First-principles data

Formula, Space group, Theory, Remark, Result
Ca2La4Pd3Pt3, I4/mmm, HISS, -, unit-cell volume (24 atoms) 575.5 Å³; volume per atom 23.98 Å³
Pb7ScTi8O24, P4mm, r2SCAN, -, cell volume V (Z = 1) 521.6 Å³
Mg4Cu4AsP3, I4mm, rMS-RPBEl, -, cell volume V 373.1 Å³; number of formula units Z 2
TiAu9, C2/m, PBEsol, -, volume of the unit cell 336.4 Å³; number of atoms in the cell 20; volume per atom 16.82 Å³
HfZr2S3Se3, P3m1, r2SCAN+D3(BJ), -, unit cell volume (Z = 1) 216.0 Å³; volume per atom 24.00 Å³
MoFe3, Cmcm, PET-OMat-S (machine-learned potential), -, cell volume 198.4 Å³; number of atoms in the cell 16
Cu2ZnGeTe4, Ama2, r2SCAN, -, conventional cell volume 870.6 Å³; number of formula units Z 4
1T-HfTe2, P-3m1, r2SCAN+D3(BJ), -, volume of the unit cell 92.42 Å³; number of atoms in the cell 3
Mn2AlAs, P21, PBE, -, unit cell volume 107.0 Å³; number of formula units Z 2
SrAlAsS, P3m1, HSE06, -, unit cell volume (Z = 1) 102.3 Å³; volume per atom 25.57 Å³
Ta3Co5, Cmmm, PET-OMat-S (machine-learned potential), -, unit-cell volume (Z = 2) 211.9 Å³
Ta2FeCo2, Immm, EAM (force field), doubtful: it relaxed to a cell whose proportions differ from the given one's by over 8%, unit cell volume (10 atoms) 137.1 Å³; volume per atom 13.71 Å³
K2Ti4O9, P21/m, r2SCAN+U, -, unit cell volume 419.4 Å³; number of formula units Z 2
LiBa2AgSb2, P-6m2, LDA, -, cell volume V (Z = 1) 177.1 Å³; volume per atom 29.52 Å³
Sb2As2S5I2, C2, r2SCAN+rVV10, -, volume of the conventional unit cell (Z = 2) 621.9 Å³
monoclinic Ga2S3, -, LDA, -, conventional cell volume 407.6 Å³; number of formula units Z 4; volume per atom 20.38 Å³
Co3NiSi8, R-3m, PBE, -, "unit cell volume (hexagonal axes, 36 atoms) 470.0 Å³; volume per atom 13.06 Å³"
MnTi2O5, Cmcm, r2SCAN+U, -, unit cell volume (Z = 4) 379.2 Å³; volume per atom 11.85 Å³
Au4Al, P4/mcc, r2SCAN, -, volume of the unit cell 175.8 Å³; number of atoms in the cell 10; volume per atom 17.58 Å³
InCrS2, P2/c, r2SCAN, -, unit-cell volume 162.7 Å³; number of formula units Z 2; volume per atom 20.34 Å³
Sr2Cu2ZnO2Se2, I4/mmm, PET-MAD-S 1.6+D3(BJ) (machine-learned potential), -, unit cell volume (Z = 2) 296.3 Å³; volume per atom 16.46 Å³
Lu2Co3Si5, Ibam, revPBE, -, volume of the conventional unit cell (40 atoms) 585.8 Å³; volume per atom 14.65 Å³
ZnAu3GaSe4, Cm, r2SCAN+rVV10, -, volume of the unit cell (Z = 16) 3250 Å³
Mg2SSe, R-3m, MACE-MPA-0 (machine-learned potential), -, unit-cell volume (hexagonal axes) 230.9 Å³; number of formula units Z 3
Sr2TiGeO6, Fm-3m, PBE0, -, cell volume (Z = 4) 453.6 Å³
K4Cr4Te7Se, R3m, r2SCAN+rVV10, -, volume of the conventional unit cell (hexagonal axes) 1358 Å³; number of atoms in the cell 48
Sr4CaS5, I4/mmm, HSE06, -, unit cell volume 533.3 Å³; number of formula units Z 2
In4N3As, Pmm2, HSE06, -, cell volume (Z = 1) 144.2 Å³
NaLiZnS2, I-4m2, SCAN+rVV10, -, volume of the unit cell 182.4 Å³; number of formula units Z 2
FeB-type HfSi, -, "PET-MAD (a learned potential that was trained on r2SCAN), at its own relaxed structure and not DFT's", -, cell volume (Z = 4) 135.5 Å³
Sc2S, P63mc, r2SCAN, -, cell volume V 124.2 Å³; number of atoms in the cell 6
YPb2BiO6, C2/m, PBEsol, -, unit cell volume 300.4 Å³; number of formula units Z 2